Calculated properties

tetragonal NiCoLa2C (P4/mmm, no. 123) | PBEsol | cell volume V 95.68 Å³ | number of formula units Z 1 | volume per atom 19.14 Å³
orthorhombic Ac2NiBaO5 (Immm, no. 71) | r²SCAN+U | cell volume (18 atoms) 298.6 Å³
monoclinic AlBN2 (Cm, no. 8) | LDA | unit-cell volume (24 atoms) 213.7 Å³
luzonite-type Ga3InAs4 | GFN1-xTB (tight binding) | conventional cell volume 194.7 Å³ | number of formula units Z 1
orthorhombic Cu2LuSi (Cmcm, no. 63) | r2SCAN | unit-cell volume (Z = 4) 247.4 Å³
trigonal Al5InAs6 (P3m1, no. 156) | GFN1-xTB (tight binding) | unit-cell volume 268.2 Å³ | number of formula units Z 1 | volume per atom 22.35 Å³
Mg2HgTe3 (I-4m2) | PBEsol | cell volume 405.3 Å³ | number of atoms in the cell 12 | volume per atom 33.78 Å³
HfNiSi3 (Cmmm) | r²SCAN+rVV10 | cell volume (Z = 4) 292.0 Å³
tetragonal FeMn2GeN (I4/mcm, no. 140) | PBEsol | conventional cell volume 202.4 Å³ | number of atoms in the cell 20
monoclinic AuBi2Se2 (P21/m, no. 11) | r²SCAN+rVV10 | volume of the conventional unit cell (10 atoms) 278.6 Å³
tetragonal HgPd2H2 (I4/mmm, no. 139) | r2SCAN | cell volume V (Z = 2) 113.5 Å³ | volume per atom 11.35 Å³
orthorhombic Al9Pt2Y3 (Immm, no. 71) | r2SCAN | unit cell volume (28 atoms) 522.5 Å³
monoclinic Bi4La2O9 (C2, no. 5) | r²SCANh | unit cell volume (30 atoms) 503.7 Å³ | volume per atom 16.79 Å³
monoclinic BiAuLi3 (P21/m, no. 11) | r2SCAN | unit cell volume (10 atoms) 184.2 Å³
Y2HfO5 (Cmcm) | r2SCAN | volume of the unit cell (32 atoms) 496.0 Å³
rhombohedral Si3Br7 (R-3, no. 148) | r²SCAN+rVV10 | conventional cell volume (hexagonal axes) 1793 Å³ | number of atoms in the cell 60
HfSeTe (P3m1) | rVV10 | conventional cell volume 85.76 Å³ | number of atoms in the cell 3
orthorhombic SnHfO4 (Pmma, no. 51) | PBE | unit cell volume (Z = 2) 360.1 Å³ | volume per atom 30.01 Å³
rhombohedral La6TeO12 (R-3, no. 148) | r2SCAN | unit cell volume (hexagonal axes, 57 atoms) 921.7 Å³
orthorhombic RhNi2Y6 (Immm, no. 71) | r2SCAN | unit cell volume 859.7 Å³ | number of atoms in the cell 36
NiAs-type VTe (P63/mmc) | r2SCAN | conventional cell volume 91.76 Å³ | number of formula units Z 2
tetragonal Bi2NiO6 (P42/mnm, no. 136) | r2SCAN (remark: doubtful) | unit cell volume 225.8 Å³ | number of atoms in the cell 18
tetragonal SnRb2GeBr6 (P4/mmm, no. 123) | PBEsol | unit cell volume 353.5 Å³ | number of atoms in the cell 10
hexagonal Al4Ti3Zr9 (P-6m2, no. 187) | r2SCAN | unit-cell volume 318.4 Å³ | number of formula units Z 1 | volume per atom 19.90 Å³
trigonal ZnCd5Se2Te4 (P3m1, no. 156) | PET-OMAD-S (machine-learned potential) | conventional cell volume 373.4 Å³ | number of atoms in the cell 12
tetragonal MnPb2O4 (P-421c, no. 114) | r²SCAN+U | cell volume 855.7 Å³ | number of atoms in the cell 56
orthorhombic Ga5Ni2Ba (Immm, no. 71) | PBEsol | cell volume (16 atoms) 285.3 Å³
rhombohedral Ga3ZnHf2 (R-3m, no. 166) | r2SCAN | unit cell volume (hexagonal axes) 295.1 Å³ | number of formula units Z 3
SnSi3 (P-4m2) | PBE | unit cell volume 96.05 Å³ | number of formula units Z 1 | volume per atom 24.01 Å³
tetragonal Ga2AuRuLa (P4/nmm, no. 129) | optPBE-vdW | unit-cell volume (10 atoms) 206.6 Å³
trigonal Na6OSe2 (P-3m1, no. 164) | PBEsol | unit-cell volume (9 atoms) 179.6 Å³
tetragonal CuRe8Ti5 (P4/mmm, no. 123) | r2SCAN | volume of the conventional unit cell (Z = 1) 208.2 Å³ | volume per atom 14.87 Å³